At the r2SCAN+rVV10 with HSE06 band edges level, the C49 zirconium disilicide (001)/orthorhombic SrNb₆O₁₆(010) contact (remark: this method failed a lab check: a barrier's change between two metals on one substrate) shows a barrier height Φ_Bn of -0.02 eV and a barrier height Φ_Bp of 3.16 eV.
At the r2SCAN+rVV10 with HSE06 band edges level, Al3Sc(111) on SiC(10−10) (4H structure) shows a barrier height Φ_Bn of 1.51 eV.
Measurements on Mg on GaN find a Schottky barrier for electrons of 0.77 eV (n-type, ion sputtered and annealed, XPS) and a Schottky barrier for holes of 1.92 eV (ion sputtered and annealed surface, XPS). According to r2SCAN with HSE06 band edges, Mg on GaN(000-1) (remark: this method failed its lab check) has a barrier height Φ_Bn of 1.94 eV and a barrier height Φ_Bp of 1.22 eV.
At the r2SCAN+rVV10 with HSE06 band edges level, the palladium(111)/niobium pentoxide (111) interface shows a barrier height Φ_Bn of 1.10 eV.
At the r2SCAN+rVV10 with HSE06 band edges level, Fm-3m HfN(100) on P42/mnm MgF2(100) (remark: this method failed a lab check: a barrier's change between two metals on one substrate) shows a barrier height Φ_Bn of 1.60 eV and a barrier height Φ_Bp of 8.03 eV.
At the r2SCAN+rVV10 with HSE06 band edges level, P6/mmm FeSn(10-10) on Fm-3m Xe(100) (remark: this method failed a lab check: a barrier's change between two metals on one substrate) shows a barrier height Φ_Bn of 3.03 eV and a barrier height Φ_Bp of 3.94 eV.
According to r2SCAN with hybrid band edges, the a-Si₀.₉Ga₀.₁O₁.₆₇N₀.₁₉/single-layer molybdenum ditelluride heterojunction (remark: a learned potential made the glass; this method failed its lab check) has a CBO (Si₀.₉Ga₀.₁O₁.₆₇N₀.₁₉ relative to MoTe₂) of 2.144 eV and a VBO (barrier for holes) of 4.65 eV.
At the r2SCAN+rVV10 with HSE06 band edges level, Pm-3m FeNi3(100) on I4/mmm Ba2ZrS4(001) (remark: this method failed a lab check: a barrier's change between two metals on one substrate) shows a barrier height Φ_Bn of -1.11 eV and a barrier height Φ_Bp of 2.47 eV.